First-principles data

## orthorhombic PtNi (space group Pmmn)
PBEsol+DMFT results
maximum long-time d-shell magnetic moment in the paramagnetic phase: 0.342 Bohr magnetons
largest unscreened (instantaneous) d-shell local moment: 1.061 Bohr magnetons
quasiparticle mass renormalization: 1.700

## tetragonal Fe5RhPt2 (space group I4/mmm), +2% (001) biaxial strain, out-of-plane dimension fixed
PBEsol+DMFT results
maximum long-time d-shell magnetic moment in the paramagnetic phase: 2.398 Bohr magnetons
largest unscreened (instantaneous) d-shell local moment: 2.700 Bohr magnetons